formula  symmetry  case  theory  mean lattice thermal conductivity in HSE06 at 300 K [W/(m K)]  lattice thermal conductivity in its worst direction at 300 K by the Boltzmann equation in HSE06 [W/(m K)]  ratio of the best direction's lattice thermal conductivity to the worst's at 300 K by the Boltzmann equation in HSE06  mean width of the phonons, as a share of their frequency, in HSE06 at 300 K [%]  share of the lattice thermal conductivity that is tunnelling between modes at 300 K by the Boltzmann equation in HSE06 [%]
CuZn₂AlSe₄  No. 82  temperature: 300  Boltzmann equation in the hybrid HSE06  7.77  7.52  1.05  1.3  1.48